Computed values

Compound	Symmetry	Case	Theory	Remark	Result
RbCuHg2I6	P1	-	r2SCAN+rVV10	-	volume 41.0 Å³/atom
FeAsP	Pmn21, orthorhombic	-	r2SCAN	signs depend on the cell's orientation	piezoelectric stress coefficient (e15) -0.19 C/m²; piezoelectric stress coefficient (e24) -0.02 C/m²; piezoelectric stress coefficient (e31) -0.16 C/m²; piezoelectric stress coefficient (e32) -0.11 C/m²; piezoelectric stress coefficient (e33) -0.04 C/m²
hexagonal perovskite BaNiO3	-	Ni_{i}, in the growth regime where the defect forms most readily	r2SCAN with HSE06 band edges	-	formation energy with Fermi level at valence band top (charge +2) -2.27 eV; formation energy with Fermi level at valence band top (charge +1) -0.32 eV; formation energy with Fermi level at valence band top (charge -1) 4.32 eV; formation energy with Fermi level at valence band top (charge -2) 7.20 eV
CeScSb	I4/mmm, tetragonal	-	r2SCAN+rVV10	-	site moments (Ce) 1.39 μB; site moments (Sc) 0.64 μB; site moments (Sb) -0.06 μB
stannite Ag2ZnSnS4	-	biaxially strained by +0.5% in the (110) plane	PBEsol	-	lowest optical phonon at the zone centre (negative if imaginary) 44.70 cm⁻¹
Zr5ZnGe3	P63/mcm, hexagonal	-	r2SCAN	-	permittivity at 633 nm (ε1) 6.0; permittivity at 633 nm (ε2) 18
Cu2AlBS4	I-4, tetragonal	(101) face, top layer Cu, then S, from the bulk band edges	r2SCAN	-	surface electron affinity 3.22 eV
EuHg	Pm-3m, cubic	(111) face, top layer Hg, then Eu	r2SCAN	-	work function 3.21 eV